First-principles data

When neodymium phosphate (P2_1/c, no. 14) is calculated with HSEsol, the G_iso is 65.1 GPa, the isotropic Young's modulus is 168 GPa, the isotropic Poisson's ratio is 0.287, the c11 is 282 GPa, the c12 is 74.6 GPa and the c13 is 79.2 GPa. Experimentally, NdPO4 (P21/c) has a shear modulus of 61 GPa (monazite) and a Young's modulus of 157 GPa (monazite).